Calculated properties

crystal; symmetry; theory; result
Pa(SO4)2Br; #164; r2SCAN; "in-plane (ab) electron effective mass 21 m₀; me* along c 2.0 m₀"
Li2Ca5F12; C2/m; r2SCAN; "me* along b 0.60 m₀; conduction-band effective mass along a 0.63 m₀; effective mass of electrons along the ab-plane normal 0.70 m₀"
BiMnTeO6; P21/c; r2SCAN+U; "effective mass of electrons at an angle of 23° to the crystallographic a axis 1.5 m₀; effective mass mn* for electrons 4° away from [101] 4.3 m₀; me* along b 34 m₀"
C14H11CsO4; #15; r2SCAN+rVV10; "me* at 19° from the (100) plane normal 4.5 m₀; me* along b 7.3 m₀; me* at 19° from c 8.0 m₀"
KTbSiS4; P21; r2SCAN+rVV10; "me* along b 0.85 m₀; effective mass of electrons at an angle of 6° to the crystallographic a axis 1.1 m₀; electron effective mass me* at 6° from the (001) normal 5.4 m₀"